Calculated properties

crystal, symmetry, functional, result
Zr3As, Pm-3n, r²SCAN, unit-cell volume 162.3 Å³; number of atoms in the cell 8
SnSi11, Pmm2, AM05, volume of the conventional unit cell 255.2 Å³; number of formula units Z 1; volume per atom 21.26 Å³
wurtzite boron monophosphide, -, GFN1-xTB (tight binding), cell volume 47.93 Å³; number of formula units Z 2; volume per atom 11.98 Å³
Bi2Ga4O9, Pbam, r²SCANh, volume of the unit cell 387.9 Å³; number of formula units Z 2; volume per atom 12.93 Å³
SnGe2O6, C222, RPBE, cell volume (18 atoms) 344.3 Å³
elemental sodium, P6_3/mmc, EAM (force field), unit cell volume (2 atoms) 86.43 Å³
Ti4Cu2In5, P2/m, r²SCAN, unit-cell volume 201.5 Å³; number of formula units Z 1; volume per atom 18.32 Å³
copper dialuminide, I4/mmm, GGA-PBEsol, unit cell volume 85.67 Å³; number of atoms in the cell 6